Calculated properties

MS-B86bl gives orthorhombic NiY (Cmcm, orthorhombic) a conventional cell volume of 162.1 Å³ and a number of atoms in the cell of 8. PBEsol gives Ba4N2S (Fd-3m) a conventional cell volume of 1682 Å³, a number of formula units Z of 8 and a volume per atom of 30.04 Å³. r²SCAN+U+rVV10 gives monoclinic ZrIn2Co2TeO10 (P2_1/c, monoclinic) a conventional cell volume of 731.5 Å³ and a number of atoms in the cell of 64. SCAN0 gives orthorhombic SnSi3 (Pmmn, orthorhombic) a conventional cell volume of 183.3 Å³, a number of formula units Z of 2 and a volume per atom of 22.92 Å³. EAM (force field) predicts that orthorhombic Au5Pd3 (Cmmm, orthorhombic) has a conventional cell volume of 257.8 Å³ and a number of atoms in the cell of 16. PBEsol gives alpha-CTa2 a conventional cell volume of 40.89 Å³, a number of formula units Z of 1 and a volume per atom of 13.63 Å³. PBE predicts that K2PbSnCl6 (P4/mmm) has a conventional cell volume (10 atoms) of 359.3 Å³ and a volume per atom of 35.93 Å³. HSE06 predicts that delafossite CuYO2 (R-3m, rhombohedral) has a conventional cell volume (hexagonal axes) of 184.0 Å³, a number of formula units Z of 3 and a volume per atom of 15.33 Å³.